- Y3Al (P63/mmc): r2SCAN yttrium 4d occupation number per atom 2.1, occupied Y 4d band center relative to the Fermi level -1.26 eV, aluminum 3p occupation number per atom 2.5, occupied Al 3p band center relative to the Fermi level -1.69 eV
- Sc$_3$ZnN (R-3c): PBEsol (remark: without LO-TO splitting) ω$_{max}$(Γ) 487 cm⁻¹
- Ti2O3F2 (Immm): PBE0 computed lowest direct bandgap 5.12 eV, mass density 3.40 g/cm^3, energy relative to the most stable decomposition products 23 meV atom⁻¹
- Na$_4$LiAt$_5$ (R-3m): r²SCAN shifted to the HSE06 gap+SOC long-wavelength limit of the optical refractive index n$_∞$ 2.06, electronic dielectric constant 4.25, index of refraction at 589 nm 2.19, long-wavelength refractive-index anisotropy 0.001, Δn(589 nm) 0.001, E$_{onset}$ (direct absorption, α = 1/μm) 2.57 eV
- Mg$_3$Ga (Pm-3m): r2SCAN real part of the relative permittivity at 633 nm -30, imaginary relative permittivity (2nk) at 633 nm 20
- BaCuSF (P4/nmm), point defect S$_{F}$: r²SCAN with HSE06 band edges (remark: further charges may be stable) ε(0/−) − E$_v$ 0.15 eV, E$_c$ − ε(0/−) 2.61 eV
- Co3Ir5 (Cmmm): r2SCAN B$_0$ 281 GPa
- YZn2Al (Cmcm): r2SCAN shear modulus of elasticity 36.7 GPa, Young's modulus E 95.0 GPa, Poisson ratio 0.29, mass density 5.31 g/cm^3, bulk modulus −V(∂P/∂V) 75.9 GPa, Ranganathan–Ostoja-Starzewski anisotropy index 0.92
- Sn2BiTeSe3 (C2): SevenNet-0 (machine-learned potential) polycrystalline shear modulus in the Voigt-Reuss-Hill approximation 7.08 GPa, polycrystalline Young's modulus (Hill) 18.29 GPa, Poisson's ratio (Voigt–Reuss–Hill average) 0.292, longitudinal acoustic velocity (polycrystalline average) 2.000 km s⁻¹, transverse elastic wave velocity in the polycrystal 1.085 km s⁻¹, Debye temperature from elastic wave velocities 113.5 K
- ScCoNiSi$_2$ (I-4m2): r²SCAN+SOC μ$_{orb}$ of Ni (spins ∥ c) 0.011 μ_B, nickel orbital moment m$_{orb}$ for S ∥ a 0.003 μ_B
- TaCoB4 (P6/mmm): r2SCAN abs(C$_Q$) for Co 49.1 MHz, highest-frequency Co NQR line 10.5 MHz, principal EFG component V$_{zz}$ at the B site 0.62 ×10²¹ V/m², η$_Q$(B) 0.00, abs(C$_Q$) for B 0.612 MHz, highest-frequency B NQR line 0.306 MHz
- BaCu2Te2Se6 (P-1): r²SCAN+rVV10 electron density-of-states effective mass 1.3 m_e, 300 K effective density of conduction-band states N$_C$ 3.8e+19 cm^-3, energy of the next conduction band above the lowest one 0.46 eV, m$_h$* 0.32 m_e, valence-band density-of-states effective mass 0.86 m_e, effective density of states for holes at T = 300 K 2e+19 cm^-3
- CaRhGe (P4/nmm): r2SCAN real part of the relative permittivity at 633 nm 4.8, imaginary relative permittivity (2nk) at 633 nm 16
- TiAl (101) deposited on YTaO$_4$ (010) (M′-fergusonite structure): r²SCAN+rVV10 (remark: this method failed its lab check) separation work 1.46 J m⁻², work of adhesion (capped at twice the metal surface energy) 1.46 J m⁻², contact angle θ 107 °
- AgSn$_2$GeAs$_4$ (I-42m): r²SCAN+rVV10 imaginary part of the interband dielectric function at 3 eV 12, imaginary part of the interband dielectric function at 5 eV 10
- Cu2InBS4 (I-4), neutral S vacancy, S-rich: r2SCAN defect formation energy 2.26 eV
- BiScO$_3$ (R3c), holes in the valence band: HSE06+SOC maximum S²σ/τ at 300 K 30 ×10¹⁰ W/(m K² s), maximum S²σ/τ at 600 K 44 ×10¹⁰ W/(m K² s), maximum S²σ/τ at 900 K 46 ×10¹⁰ W/(m K² s)
- Zr$_6$ZnSn (Pm-3): r2SCAN computed band gap with SOC 0.00 eV
- YAlIrO$_6$ (P-31c), 300 K: r2SCAN wavenumber below which modes carry 50% of the heat in a polycrystal with 100 nm grains 90 cm⁻¹, wavenumber below which modes carry 90% of the heat in a polycrystal with 100 nm grains 203 cm⁻¹
- C$_{19}$H$_{12}$ClN$_5$O$_2$S (P-1): r²SCAN+rVV10 abs(C$_Q$) for Cl 68.7 MHz, highest-frequency Cl NQR line 34.4 MHz
- Sr$_2$Pd$_4$CuP$_3$ (P-4m2): r2SCAN N_4d(E$_F$) of Sr in states/(eV·Sr atom) 0.36, N_4d(E$_F$) of Pd in states/(eV·Pd atom) 0.40, N_3d(E$_F$) of Cu in states/(eV·Cu atom) 0.14, N_3p(E$_F$) of P in states/(eV·P atom) 0.57
- LiY$_2$NbO$_6$ (P2$_1$/c): r2SCAN hole effective mass at 7° from the c* axis 2.9 m_e, effective mass of holes in the b direction 3.9 m_e, hole effective mass at 7 degrees from the crystallographic a direction 9.3 m_e
- Sr2Ag3In4Ga (P-4m2): r2SCAN imaginary part of the interband dielectric function at 0.5 eV 96, imaginary part of the interband dielectric function at 0.75 eV 43, imaginary part of the interband dielectric function at 1 eV 21, imaginary part of the interband dielectric function at 1.25 eV 20, imaginary part of the interband dielectric function at 1.5 eV 21, imaginary part of the interband dielectric function at 2 eV 13
- tolbachite (CuCl$_2$): HSE06 computed lowest direct bandgap 2.90 eV